According to r²SCAN, ordered In<sub>0.5</sub>Al<sub>0.5</sub>BO<sub>3</sub> [C2, monoclinic] has a unit-cell volume (40 atoms) of 380.4 Å³.
According to PBE, Sn3Ge3N8 [R3] has a volume of the unit cell (hexagonal axes, 42 atoms) of 567.0 Å³ and a volume per atom of 13.50 Å³.
At the PBEsol+D3 level, Cd3ZnS4 [R-3m] shows a unit-cell volume (hexagonal axes) of 439.1 Å³, a number of atoms in the cell of 24 and a volume per atom of 18.29 Å³.
According to r²SCAN, magnesium methanide [Fm-3m, cubic] has a conventional cell volume of 159.4 Å³ and a number of atoms in the cell of 12.